{"formula": "V₂Ba₂TlCsO₈", "sg": "No. 4", "xc": "r2SCAN, harmonic", "ω_upper/ω_lower of the lowest phonon gap (r2SCAN, 1 if none)": 1.43, "E_ZPE (r2SCAN) [meV per atom]": 56.2, "r²SCAN-calculated S_vib at 298 K [J/(mol K)]": 410}
{"formula": "InBeHgAgTe₄", "sg": "No. 82", "xc": "harmonic phonons in HSE06 (as a correction to r2SCAN's)", "HSE06 ratio of the top to the bottom of the first phonon gap (1 if gapless)": 2.28, "ZPE (HSE06) [meV per atom]": 25.5, "phonon entropy at 298 K calculated with the HSE06 hybrid functional [J/(mol K)]": 345.6, "lattice heat capacity at 298 K from HSE06 harmonic phonons [J/(mol K)]": 188.8}
{"formula": "Ga₂AsSb", "sg": "No. 166", "xc": "r²SCAN", "softest optical mode frequency at q = 0 (negative if unstable) [cm⁻¹]": 72.59, "mean coefficient of linear thermal expansion at room temperature [ppm/K]": 22.06, "CTE perpendicular to c at room temperature [ppm/K]": 17.62, "linear thermal expansivity along c at room temperature [ppm/K]": 30.94, "mode-averaged Grüneisen parameter at room temperature": 2.407, "Cp at room temperature [J/(mol K)]": 103.44}
{"formula": "InRhSc", "sg": "No. 189", "xc": "r²SCAN", "hull distance [meV per atom]": 68, "E_coh [eV per atom]": 4.72, "D(EF) [per eV per atom]": 0.63, "unrenormalized Sommerfeld coefficient γ0 [mJ/(mol K²)]": 4.47, "crystal density [g/cm³]": 7.82}